DFT-r2SCAN run on HfSn3O8 (Cmmm), (010) surface finished: surface ionization energy = 7.74 eV
DFT-r2SCAN run on FeTi3S6 (P-31c), (11-20) surface finished: surface ionization energy = 5.58 eV